Simulation summary

Crystal	Space group	Case	Theory	Work function [eV]	measured
CaLaS2	-	(110) film, about 12 Å thick ({100} on the underlying cubic axes), with Mg for the outermost Ca	PBEsol+SOC	2.63	-
CaSc4Au5	P4/mmm, No. 123	(105)-oriented surface	r2SCAN	3.52	-
GdNi3AlB	P6/mmm	(10-12) surface	r2SCAN	4.11	-
Zr8Pd3Zn	P4/mmm	(100) surface, ending in half a plane of Zr4Pd2 over Zr4PdZn	r2SCAN	3.30	-
Sc3SiSe2	C2/c, No. 15	(010)-oriented surface, 5.7 Å thick	LDA	4.11	-
PaHfCo2	P21/m, No. 11	(100)-oriented surface, nonmagnetic calculation	r2SCAN	3.19	-
TaNiSi	R-3m, No. 166	(10-11)-oriented surface, 9.9 Å thick	PBEsol	4.80	-
PtAg2Cu4	R3m, No. 160	(11-20)-oriented surface, 5.4 Å thick	r2SCAN	4.45	-
cubic SrVO3	-	(210)-oriented surface	r2SCAN	3.34	-
HfTiZnN	Cmcm	(150) surface	r2SCAN	3.67	-
Ba9In4	I4/m	(110) surface, ending in Ba over In	r2SCAN	2.32	-
CaGa2Al2	I4/mmm	(101) surface, ending in Ca over Al	r2SCAN	2.51	-
Ta3AlC2 MAX phase	-	(10-10)-oriented surface	r2SCAN+rVV10	3.94	-
Zr2TiAg	P4/mmm, No. 123	(001)-oriented surface, terminated by Zr over Ti	r2SCAN	3.79	-
V6Mo5Ru	Immm	(101) surface	r2SCAN	4.10	-
CeRu2P2	I4/mmm, No. 139	(101)-oriented surface, terminated by P over Ru	r2SCAN	4.70	-
Y2Ni2Au	Cmmm, No. 65	(001)-oriented surface, terminated by half a plane of Y over Ni2Au	r2SCAN	3.06	-
HfTi7N4	Imm2, No. 44	(010)-oriented surface, 10.4 Å thick	r2SCAN	3.60	-
hexagonal close-packed Tc	-	(0001)-oriented surface, terminated by Tc over Tc	r2SCAN	4.67	Tc (P63/mmc): work function = 4.88 eV (polycrystal)
ZrNiSi2	Cmcm	(001) surface, no spin	r2SCAN	4.44	-
BaHg	Pm-3m, No. 221	(100)-oriented surface, terminated by half a plane of Hg over Ba	r2SCAN	3.25	-
WC-type NbN	-	(10-11)-oriented surface, terminated by Nb over N	r2SCAN	3.48	NbN (phase not stated): work function = 3.92 eV
CaCr2Al20	Fd-3m, No. 227	(100)-oriented surface, terminated by 2 Al over CaAl4	r2SCAN	3.97	-
TaMoN	P4/nmm, No. 129	(110)-oriented surface, 4.3 Å thick	r2SCAN+SOC	3.80	-